Q: What does the RPA on formation and cohesion (on PBEsol's orbitals) give for ScPtIn (P-62m) (remark: from fcc In)?
A: The RPA energy of formation ΔEf is -0.97 eV per atom.

Task: estimate the the RPA on formation and cohesion (on PBEsol's orbitals) result for Ti5As6 (P-31m) (remark: from hcp Ti and grey As).
Answer: RPA energy of formation ΔEf -0.82 eV per atom

Q: What does the RPA on formation and cohesion (on PBEsol's orbitals) give for Pt2ZrAl (P63/mmc) (remark: from hcp Zr)?
A: The RPA energy of formation ΔEf is -1.17 eV per atom.

Q: What does the RPA on formation and cohesion (on PBEsol's orbitals) give for Sr2Pt2Hg (Immm)?
A: The RPA energy of formation ΔEf is -0.76 eV per atom.

Task: estimate the the RPA on formation and cohesion (on PBE's orbitals) result for tetragonal caesium azide.
Answer: RPA energy of formation ΔEf -0.03 eV per atom and E_coh (RPA) 3.81 eV per atom
Experiment gives it a formation enthalpy of -4.7 kcal/mol, or -0.051 eV/atom (298 K).

Q: What does the RPA on formation and cohesion (on PBEsol's orbitals) give for Zr2SnC MAX phase (P63/mmc) (remark: from hcp Zr and white Sn)?
A: The RPA energy of formation ΔEf is -0.92 eV per atom.

Task: estimate the the RPA on formation and cohesion (on PBEsol's orbitals) result for TiAl2 (I41/amd) (remark: from hcp Ti).
Answer: RPA energy of formation ΔEf -0.43 eV per atom

Q: What does the RPA on formation and cohesion (on PBEsol's orbitals) give for lithium strontium hexafluoroaluminate (P-31c)?
A: The RPA energy of formation ΔEf is -3.78 eV per atom and the E_coh (RPA) is 4.86 eV per atom.

Task: estimate the the RPA on formation and cohesion (on PBEsol's orbitals) result for VCoSi (Pnma) (remark: from ferromagnetic hcp Co).
Answer: RPA energy of formation ΔEf -0.55 eV per atom

Task: estimate the the RPA on formation and cohesion (on PBEsol's orbitals) result for Ti4RuB2As (I4/mcm) (remark: from hcp Ti and grey As).
Answer: RPA energy of formation ΔEf -0.88 eV per atom

Q: What does the RPA on formation and cohesion (on PBEsol's orbitals) give for bromine(III) fluoride (Cmc21)?
A: The RPA energy of formation ΔEf is -0.75 eV per atom and the E_coh (RPA) is 1.45 eV per atom.